Computed values

- MnBO3 (space group C2/c), gap: G0W0, wavelength: 365, period: 100, width: 30, height: 150: r2SCAN+U with the gap of VASP's G0W0@r2SCAN, with independent particles film's refractive index n at 365 nm 1.86, film's extinction coefficient k at 365 nm 0.66